compound & symmetry & case & theory & remark & result \\
\hline
GaTaF6 & Fm-3m & electrons & HSE06 + spin-orbit coupling & The electrons are so heavy that they may hop rather than move in bands, which the calculation assumes & S at carrier concentration 1e+18 cm⁻³ and T = 900 K -831 μV K⁻¹; S at carrier concentration 1e+19 cm⁻³ and T = 900 K -632 μV K⁻¹; S at carrier concentration 1e+20 cm⁻³ and T = 900 K -433 μV K⁻¹; S at carrier concentration 1e+21 cm⁻³ and T = 900 K -232 μV K⁻¹ \\
Ge3LaV & P6_3/mmc & - & r2SCAN meta-GGA & - & G-modulus 67.6 GPa; Young's modulus 162 GPa; ν 0.20; ρ 6.86 g/cm³; B 88.6 GPa; Ranganathan–Ostoja-Starzewski anisotropy index 0.10 \\